{"compound": "ReO3-type MoO₃", "space_group": "Pm-3m", "method": "r2SCAN", "average Bader charge of Mo [e]": 2.97, "average Bader charge of O [e]": -0.99}
{"compound": "C₄H₈AgBF₄S₂", "space_group": "P-1", "method": "r2SCAN+rVV10", "average Bader charge of Ag [e]": 0.47, "average Bader charge of B [e]": 2.51, "average Bader charge of C [e]": -0.10, "average Bader charge of H [e]": 0.10, "average Bader charge of S [e]": 0.05, "average Bader charge of F [e]": -0.87}
{"compound": "HfTaCN", "space_group": "R3m", "method": "r2SCAN", "average Bader charge of Hf [e]": 2.05, "average Bader charge of Ta [e]": 1.99, "average Bader charge of C [e]": -2.15, "average Bader charge of N [e]": -1.89}
{"compound": "Ir₅Ru₃", "space_group": "Cmmm", "method": "r2SCAN", "average Bader charge of Ru [e]": 0.29, "average Bader charge of Ir [e]": -0.18}